Computed values

Compound & Space group & Case & Functional & Remark & Result \\
\hline
Li2CrF6 & P21/c & - & HSE06 & - & calculated minimum direct band gap 3.15 eV \\
Ca3ZnO & Pm-3m, No. 221 & - & MACE-MPA-0 (machine-learned potential) & - & softest optical mode frequency at q = 0 (negative if unstable) 70.73 cm-1 \\
NbNS & Immm, No. 71 & - & PBEsol & - & bulk modulus K 155 GPa \\
K2HgPdBr6 & P21/c, No. 14 & - & r²SCAN+rVV10 & - & calculated spin-orbit-corrected direct band-gap energy 1.24 eV \\
hexagonal antiperovskite Ba3SbN & P63/mmc, No. 194 & electrons & r²SCAN + spin-orbit coupling & The undoped crystal's own electrons and holes change the coefficient by 10 μV/K or more up to 10¹⁸ per cm³ at 900 K, and the second set's often at heavier doping and lower temperature too. Those values hang on the gap, and on giving electrons and holes the same relaxation time. r2SCAN usually makes a gap too narrow. HSE06 gives these bands a gap of 1.30 eV & Seebeck coefficient at 600 K and a carrier concentration of 1e+18 cm⁻³ -554 uV/K; Seebeck coefficient at 600 K and a carrier concentration of 1e+19 cm⁻³ -358 uV/K; Seebeck coefficient at 600 K and a carrier concentration of 1e+20 cm⁻³ -179 uV/K; Seebeck coefficient at 600 K and a carrier concentration of 1e+21 cm⁻³ -84 uV/K \\
Sc3Sn & P63/mmc & - & r2SCAN & - & reflectance at 450 nm 43 %; reflectance at 550 nm 52 %; reflectance at 633 nm 51 %; reflectance at 650 nm 50 % \\
Ag2NiF5 & Pbam, No. 55 & - & r²SCAN+U & - & Ag 4d PDOS at EF (states/eV/Ag atom) 0.43; Ni 3d PDOS at EF (states/eV/Ni atom) 0.044; F 2p PDOS at EF (states/eV/F atom) 0.082 \\
hematophanite-type Pb4Fe3O8Br & - & - & r²SCAN+U & - & basal-plane hole effective mass 0.72 mₑ \\
Hf2TeSe & Imma & - & rev-vdW-DF2 & doubtful: it includes the strain energy of another functional's geometry & formation energy from the elements -0.87 eV atom⁻¹ \\
TlBi2 & P6/mmm & (10-11) surface, ending in Bi over Tl & r²SCAN+rVV10 & - & Δz of surface Bi (positive away from the slab center) -0.12 angstrom \\
Ga2SeTe2 & Cc & -1.5% biaxial strain in the (010) plane & r2SCAN & - & atomic volume 29.7 Å³/atom \\
Ca4MgAg3 & P4/mmm & neutral Mg-on-Ca antisite, 32-atom cell, from the pure elements & PBEsol & - & defect formation enthalpy ΔHf 0.22 eV \\
CoPd2O6 & P-31m, No. 162 & - & r²SCAN+U+rVV10 & - & mean atoms-in-molecules (AIM) basin volume for Co 7.1 Å^3; mean atoms-in-molecules (AIM) basin volume for Pd 11.3 Å^3; mean atoms-in-molecules (AIM) basin volume for O 11.2 Å^3 \\
La2In3Ge3 & Pmmm, No. 47 & - & r2SCAN & - & formation energy from the elements -0.51 eV atom⁻¹ \\
FeCo2B(010) surface & Pnma, No. 62 & film thickness 13.0 Å & PBEsol & - & workfunction 4.33 eV \\
RuSeS & P213, No. 198 & - & r2SCAN & - & r2SCAN-calculated ε_inf 15.47 \\
VMn2Al5 & I4/mmm & - & PBEsol & - & lattice parameter along the a axis 3.814 angstrom; c-axis lattice parameter 14.96 angstrom; volumetric mass density 4.513 g/cm3; mean nearest-neighbour distance 2.570 angstrom \\
Sr2HfO3F2 & P4/nmm & - & SevenNet-l3i5 (machine-learned potential) & - & softest optical mode frequency at q = 0 (negative if unstable) -30.90 cm-1 \\
ilmenite-type ZnSnO3 & R-3 & - & r2SCAN & - & bulk modulus K 170 GPa \\
Fe2RhBO6 & P212121, No. 19 & - & r²SCAN+U & - & shear elastic modulus 93 GPa; E 243 GPa \\
Hg2STe & P3m1, No. 156 & - & GAM & - & calculated bandgap energy 0.00 eV \\
Ag3Cu3Pt & Cmcm, No. 63 & +1% equibiaxial strain in (100) & EAM (force field) & - & elastic strain energy 0.902 meV per atom; average in-plane stress (tensile positive) 0.979 GPa \\
GaAl4N5 & I-4, No. 82 & - & LDA & - & hole eff. mass (directional harmonic avg.) 0.627 mₑ \\
C23H27BrO4 & P1, No. 1 & - & r²SCAN+rVV10 & - & E_above_hull 181 meV per atom; atomisation energy per atom 4.78 eV atom⁻¹; volumetric mass density 1.46 g/cm3 \\